First-principles data

Compound  Symmetry  Theory  Result
AgScSe2  P212121  r²SCANh  volume of the unit cell 357.1 Å³; number of atoms in the cell 16; volume per atom 22.32 Å³
trigonal NiPdCoSi6  P3m1  r²SCAN  volume of the unit cell (9 atoms) 123.0 Å³; volume per atom 13.66 Å³
orthorhombic ordered CdS0.5Te0.5  Pmn21  Stillinger-Weber (force field)  cell volume V (8 atoms) 232.7 Å³
tetragonal ordered HgS0.8Te0.2  I-4m2  GGA-PBEsol  unit cell volume (20 atoms) 544.1 Å³
orthorhombic AmFr2O3  Cmc21  r²SCAN  cell volume (Z = 4) 596.9 Å³
trigonal Zn7CdS5Se3  P3m1  PET-OMat-S+D3(BJ) (machine-learned potential)  unit cell volume 340.6 Å³; number of formula units Z 1; volume per atom 21.29 Å³
monoclinic Sn2US5  C2/c  r²SCAN+rVV10  cell volume 831.0 Å³; number of atoms in the cell 32
tetragonal Rh2LaP2  P4/nmm  r²SCAN  cell volume (Z = 2) 169.6 Å³